DFT results

hexagonal Y3Sc3IrSi2 in P-62m | r2SCAN | ⟨μ_spin(Y)⟩ including induced moments 0.22 μ_B | ⟨μ_spin(Sc)⟩ including induced moments 0.23 μ_B
trigonal CrFeGe in P-3m1 | r2SCAN | ⟨μ_spin(Fe)⟩ including induced moments 1.43 μ_B